Calculated properties

- Fe3Rh4Ir (space group Pmma, no. 51): DFT-r2SCAN largest sphere-integrated spin magnetic moment 3.32 μB, energy difference E_non-AM − EAM between the most stable non-altermagnetic and altermagnetic orders -38 meV per magnetic atom
- VF4 (space group P21/c): r2SCAN+U+rVV10 largest sphere-integrated spin magnetic moment 0.75 μB, avg. spin splitting (VBM − 1 eV to VBM) 0.015 eV, average spin splitting within 1 eV above the conduction band minimum 0.013 eV, energy difference E_non-AM − EAM between the most stable non-altermagnetic and altermagnetic orders 0.0 meV per magnetic atom
- Hf2MnCo2 (space group Immm, no. 71): DFT-r2SCAN largest sphere-integrated spin magnetic moment 3.30 μB
- LaFeGe (space group P4/nmm): DFT-r2SCAN largest sphere-integrated spin magnetic moment 2.72 μB
- LiIrCl6 (space group C2, no. 5): r2SCAN+rVV10 largest sphere-integrated spin magnetic moment 0.80 μB
- Sr5Ca6La (space group Immm, no. 71): DFT-r2SCAN largest sphere-integrated spin magnetic moment 0.91 μB
- Sr3NbV2O9 (space group P2, no. 3): r2SCAN+U largest sphere-integrated spin magnetic moment 1.29 μB, energy difference E_non-AM − EAM between the most stable non-altermagnetic and altermagnetic orders -108 meV per magnetic atom
- CoRuIr6 (space group P4/mmm, no. 123): DFT-r2SCAN largest sphere-integrated spin magnetic moment 2.08 μB